First-principles data

formula & space group & system & method & average in-plane stress (σ_xx + σ_yy)/2 (tensile > 0) [GPa] \\
\hline
Bi2TeO6 & Aea2, no. 41 & +1.5% (001) biaxial strain, out-of-plane dimension fixed & r²SCAN & 3.619 \\